Simulation summary

Formula; Symmetry; Method; Magnetic moment per formula unit [μB]
Co5W; P-62m; r²SCAN; 6.38
Cu22NiLi4; F-43m; r²SCAN; 0.00
TaLa2NaO6; R3; r2SCANh; 0.00
PtY2GeSi; C2/m; r²SCAN; 0.48